First-principles data

## NaBaSb (P4/nmm)
r2SCAN results
volume of the conventional unit cell (6 atoms): 213.4 Å³

## NaCu4P3 (R-3m)
HSE03 results
volume of the conventional unit cell (hexagonal axes): 390.8 Å³
number of formula units Z: 3

## GdVO4 (I4_1/amd)
PBEsol results
volume of the conventional unit cell (Z = 4): 325.0 Å³

## Rb2LaBiTe4 (P2/m)
PBEsol results
volume of the conventional unit cell (Z = 1): 310.0 Å³
volume per atom: 38.75 Å³

## CaGeAs2 (I-42d)
r²SCAN+rVV10 results
volume of the conventional unit cell: 401.8 Å³
number of atoms in the cell: 16

## BaPbHf2O6 (Pmm2)
SevenNet-l3i5 (machine-learned potential) results
volume of the conventional unit cell (Z = 1): 147.2 Å³

## CdSiN2 (I-42d)
PET-OMAD-S (machine-learned potential) results
volume of the conventional unit cell (Z = 4): 188.1 Å³

## WSTe (F-43m)
MACE-MPA-0 (machine-learned potential) results
volume of the conventional unit cell (Z = 16): 1079 Å³

## Fe4PdNi5 (Pmmm)
HSE06 results
remark: doubtful: it relaxed to a cell whose proportions differ from the given one's by over 8%
volume of the conventional unit cell: 120.8 Å³
number of atoms in the cell: 10

## SnBiBr (P3m1)
optB88-vdW results
volume of the conventional unit cell (3 atoms): 103.9 Å³

## SrMoO3 (I4/mcm)
r2SCAN results
volume of the conventional unit cell (20 atoms): 251.6 Å³

## K4NiPdSe4 (C2/m)
MACE-MPA-0 (machine-learned potential) results
volume of the conventional unit cell: 550.6 Å³
number of formula units Z: 2

## AuGa2Te5 (I4/m)
r2SCAN results
volume of the conventional unit cell (Z = 2): 454.9 Å³

## B2 TiAu (Pm-3m)
PBEsol results
volume of the conventional unit cell (Z = 1): 33.56 Å³
volume per atom: 16.78 Å³

## SrCaSc2P2O2 (Pm)
r2SCAN results
volume of the conventional unit cell: 181.1 Å³
number of formula units Z: 1
volume per atom: 22.64 Å³

## cubic perovskite BaZrO3
SevenNet-0 (machine-learned potential) results
volume of the conventional unit cell: 77.02 Å³
number of formula units Z: 1